First-principles data

Task: estimate the r2SCAN meta-GGA result for ZnSc2GeO6 in P-6m2.
Answer: conventional cell volume 113.7 Å³, number of formula units Z 1 and volume per atom 11.37 Å³

Task: estimate the OFR2 result for FeCrNb4B4 in P4/m.
Answer: conventional cell volume 112.6 Å³ and number of atoms in the cell 10

Task: estimate the r2SCAN meta-GGA result for LaAgO2 in P6_3/mmc.
Answer: volume of the unit cell 128.3 Å³ and number of formula units Z 2

Q: What does r2SCAN meta-GGA give for Ni4ZrGe2 in P4_2/mnm?
A: The unit cell volume (Z = 2) is 184.4 Å³.

Task: estimate the MACE-MPA-0 (machine-learned potential) result for Ca3Au2Hg2Sb4 in P-3m1.
Answer: cell volume V (11 atoms) 303.7 Å³ and volume per atom 27.61 Å³

Task: estimate the r2SCAN meta-GGA result for FeMo12Si3 in Pmmm.
Answer: cell volume V (Z = 1) 234.1 Å³ and volume per atom 14.63 Å³

Q: What does r2SCAN meta-GGA give for Zn2Be49Pt12HfLu3Li5 in Pmm2?
A: The cell volume (72 atoms) is 732.2 Å³.

Q: What does SevenNet-l3i5 (machine-learned potential) give for In5YO9 in Cm?
A: The conventional cell volume (30 atoms) is 391.4 Å³.

Q: What does r2SCAN meta-GGA give for HgBa2O3 in R-3m?
A: The cell volume (hexagonal axes, Z = 3) is 408.6 Å³.

Q: What does optB88-vdW give for Mg2SnPbS2Se2 in Cm?
A: The unit-cell volume is 380.2 Å³ and the number of atoms in the cell is 16.

Q: What does r2SCAN meta-GGA give for Al6ScY in P-6m2?
A: The unit cell volume is 147.4 Å³ and the number of formula units Z is 1.

Task: estimate the DFT (PBEsol) result for RuRh2O6 in P4_2/mnm.
Answer: volume of the conventional unit cell (Z = 2) 184.7 Å³

Q: What does r2SCAN+D4 give for GeIr3Te2 in P-3m1?
A: The conventional cell volume is 224.5 Å³, the number of formula units Z is 2 and the volume per atom is 18.71 Å³.

Q: What does r2SCAN meta-GGA give for CoHf4P in Fdd2?
A: The volume of the unit cell (Z = 8) is 853.9 Å³ and the volume per atom is 17.79 Å³.

Q: What does PET-OMAD-S (machine-learned potential) give for Pd5Pt2 in C2/m?
A: The conventional cell volume is 204.8 Å³, the number of formula units Z is 2 and the volume per atom is 14.63 Å³.

Task: estimate the Stillinger-Weber (force field) result for Zn2SSe in R3m.
Answer: volume of the unit cell (hexagonal axes) 514.3 Å³ and number of formula units Z 6